Simulation summary

DFT-r2SCAN gives Cu2ZrRuO6 (P1) a unit cell volume of 880.8 Å³, a number of formula units Z of 8 and a volume per atom of 11.01 Å³.
DFT-r2SCAN gives TlCuS (P4/nmm, No. 129) a cell volume (Z = 2) of 127.9 Å³.
DFT-r2SCAN gives ScCu2 (I4/mmm, No. 139) a unit cell volume of 89.37 Å³ and a number of atoms in the cell of 6.
PET-MAD-S 1.6 (machine-learned potential) gives Sc3O4At (P4/mmm) a unit cell volume of 124.3 Å³ and a number of formula units Z of 1.
SG4 gives Pb2Cd2S3Te (Amm2, No. 38) a unit cell volume (16 atoms) of 474.4 Å³ and a volume per atom of 29.65 Å³.
DFT-r2SCAN predicts that MgS (P63mc) has a volume of the unit cell of 181.5 Å³ and a number of formula units Z of 4.
DFT-PBEsol predicts that beta-quartz silica has a cell volume V (9 atoms) of 124.5 Å³.
rVV10 predicts that Sb2Te3 (antimony telluride) (P-1, No. 2) has a unit cell volume (Z = 4) of 747.6 Å³ and a volume per atom of 37.38 Å³.
rev-vdW-DF2 predicts that PtWTe4 (P2/m, No. 10) has a volume of the conventional unit cell of 157.0 Å³ and a number of atoms in the cell of 6.
PET-OMat-S (machine-learned potential) gives HfSi (hafnium monosilicide) (Cmmm, No. 65) (remark: doubtful: it relaxed to a cell whose proportions differ from the given one's by over 8%) a cell volume V (4 atoms) of 71.13 Å³ and a volume per atom of 17.78 Å³.
DFT-r2SCAN predicts that Cu3NiPd2O6 (Pmna) has a volume of the unit cell of 266.2 Å³ and a number of formula units Z of 2.
MACE-MPA-0 (machine-learned potential) predicts that ZnCd3 (Immm) has a cell volume of 176.3 Å³, a number of atoms in the cell of 8 and a volume per atom of 22.04 Å³.
rev-vdW-DF2 gives KPt2Sn2 (R-3m) a cell volume V (hexagonal axes, Z = 3) of 415.9 Å³ and a volume per atom of 27.73 Å³.
MACE-MPA-0 (machine-learned potential) predicts that FeCo5Ge2 (I4/mmm, No. 139) has a volume of the unit cell of 187.4 Å³ and a number of atoms in the cell of 16.
PET-OMAD-S (machine-learned potential) predicts that ZrNiGe2 (Pmn21, No. 31) has a unit cell volume (Z = 2) of 126.3 Å³.
DFT-HSE06 predicts that Y2Cr3FeCo2C2 (Fmmm, No. 69) (remark: not the ground state; doubtful: the cell isn't fully relaxed) has a unit-cell volume of 559.1 Å³, a number of atoms in the cell of 40 and a volume per atom of 13.98 Å³.
PET-OMat-S (machine-learned potential) predicts that In4AlSb4As (Imm2, No. 44) has a unit cell volume of 675.2 Å³ and a number of atoms in the cell of 20.
DFT-PBEsol predicts that In3AlSb3As (Amm2, No. 38) has a conventional cell volume of 506.1 Å³ and a number of formula units Z of 2.
DFT-r2SCAN predicts that Ta4Nb4NiBeSi2 (P4, No. 75) has a cell volume V of 188.3 Å³ and a number of atoms in the cell of 12.
rVV10 gives CoFBr (P21/m) a volume of the unit cell (6 atoms) of 107.4 Å³.
r2SCAN+D3(BJ) predicts that Y2LuF3Br6 (C2/m) has a cell volume V of 675.1 Å³ and a number of formula units Z of 2.
DFT-r2SCAN gives TlBS3 (P21/c) a volume of the conventional unit cell of 441.4 Å³, a number of atoms in the cell of 20 and a volume per atom of 22.07 Å³.
DFT-r2SCAN gives InGa2PAs2 (P3m1, No. 156) a conventional cell volume (Z = 1) of 142.5 Å³.
DFT-r2SCAN predicts that K4CdAsP (R3m) has a cell volume (hexagonal axes) of 782.4 Å³ and a number of formula units Z of 3.
r2SCAN+rVV10 predicts that RbBBrF3 (Pmn21) has a conventional cell volume of 255.7 Å³ and a number of formula units Z of 2.
DFT-r2SCAN gives Sn6SiGe3 (R3m, No. 160) a cell volume (hexagonal axes) of 893.4 Å³, a number of formula units Z of 3 and a volume per atom of 29.78 Å³.
DFT-r2SCAN gives Cu4SnP10 (R3m, No. 160) a cell volume (hexagonal axes) of 814.5 Å³ and a number of formula units Z of 3.
DFT-r2SCAN predicts that CsLiCdO2 (P3m1, No. 156) has a unit cell volume (5 atoms) of 85.24 Å³.
MACE-MPA-0 (machine-learned potential) predicts that In2BAs3 (P3m1, No. 156) has a cell volume V of 147.2 Å³ and a number of atoms in the cell of 6.
DFT-r2SCAN gives HfIrGe (P-62m, No. 189) a volume of the conventional unit cell of 147.3 Å³ and a number of atoms in the cell of 9.
SevenNet-l3i5 (machine-learned potential) predicts that monoclinic lithium metatitanate has a cell volume of 437.6 Å³ and a number of atoms in the cell of 48.
DFT-PBEsol predicts that In2BiSe (Cmmm, No. 65) has a cell volume V of 218.0 Å³ and a number of atoms in the cell of 8.